{"formula": "ordered Mg0.5Hg0.5Se0.75Te0.25", "sg": "R3m", "case": "-1% equibiaxial strain in (11-20)", "xc": "DFT (r2SCAN)", "strain perpendicular to the (11-20) plane [%]": 0.973}
{"formula": "Ag4Se8Sn3", "sg": "R-3m", "case": "-0.8% equibiaxial strain in (11-20)", "xc": "DFT (r2SCAN)", "strain perpendicular to the (11-20) plane [%]": 0.841}